First-principles data

Crystal	Symmetry	System	Functional	Remark	Result
Al2NiGd	Cmcm	-	r2SCAN	-	formation energy -0.6 eV atom⁻¹
AlInBa2O5	Imma	-	r2SCAN	-	ε∞ 3.77; lattice contribution to the permittivity ε_latt 10.9; n 1.94; double refraction 0.058; sub-gap reflectivity R 0.102; electronic polarizability αe 15.8 Å³ per formula unit
Cu2C3S3	P-1	-	r2SCAN	-	copper phonon band centre 132 cm-1; carbon phonon band centre 836 cm-1; sulfur phonon band centre 305 cm-1
Gd0.75Y0.25NbO4	C2/c	configurationally random alloy	HSE06	-	calculated bandgap energy 5.2 eV
BaMgPd2Zn2	P-3m1	+0.5% biaxial strain in the (11-20) plane	WC	-	atomic volume 21 A^3/atom
Rh2Ba8O	C2/m	-	r²SCAN+rVV10	-	incompressibility 15 GPa
Sn2Zr3Se8	C2/m	V_Zr defect, site 2a at 0 0 0, in the growth that favours it most	r²SCAN+rVV10 with HSE06 band edges	further charges may be stable	energy of formation for net charge +4 with the electron chemical potential at the VBM 2.48 eV; energy of formation for net charge +2 with the electron chemical potential at the VBM 2.20 eV; energy of formation for net charge +1 with the electron chemical potential at the VBM 2.15 eV; energy of formation for net charge 0 with the electron chemical potential at the VBM 2.17 eV; energy of formation for net charge -2 with the electron chemical potential at the VBM 2.31 eV; energy of formation for net charge -4 with the electron chemical potential at the VBM 2.46 eV
Ga4Pt4Mg3	Immm	-	r2SCAN	-	spectral extent of optical hyperbolicity 0.00 eV; interband ε2 averaged over 800–2500 nm 50
ordered ScTa0.5Nb0.5C2	P2/m	-	r2SCAN	-	Sc 3d PDOS at EF (states/eV/Sc atom) 0.083; Ta 5d PDOS at EF (states/eV/Ta atom) 0.10; Nb 4d PDOS at EF (states/eV/Nb atom) 0.12; C 2p PDOS at EF (states/eV/C atom) 0.15
ZnNi2Ti	P4/mmm	-	r2SCAN	-	electric field gradient (EFG) Vzz at titanium nuclei 0.64 ×10²¹ V/m²; ηQ(Ti) 0.00; magnitude of CQ(Ti) 3.82 MHz; highest pure quadrupole resonance frequency of titanium 0.819 MHz; electric field gradient (EFG) Vzz at nickel nuclei -1.17 ×10²¹ V/m²; ηQ(Ni) 0.00
Ba2SbI	R-3m	-	r²SCAN+rVV10	-	conduction-band effective mass 0.41 mₑ
Ca5Mn4O9	Cm	-	r²SCAN+U	-	calculated bandgap energy 3.1 eV